At the r²SCAN+rVV10 level, orthorhombic SrCaZnBi2 [Cmc2_1] shows an upper bound on the polar well depth of 38.7 meV per atom and an E_nonpolar − E_polar of 38.7 meV per atom.